## silicon(IV) sulfide (P2_1/c, no. 14)
DFT-HSE06 results
calculated band gap: 3.95 eV